We ran WC on ordered In0.75Al0.25Bi [Pm, #6] and found that its density of states within about 0.2 eV of the Fermi energy is 0.053 states/eV per atom.
We ran DFT (LDA) on Mg4TeSe3 [P-43m] and found that its electron band mass is 0.21 m_0.